Computed values

| Crystal | Theory | Remark | Electron barrier [eV] | Hole barrier [eV] |
|---|---|---|---|---|
| CdSe(0001) covered by AuGa | r²SCAN with HSE06 band edges | this method failed its lab check | -0.04 | 1.46 |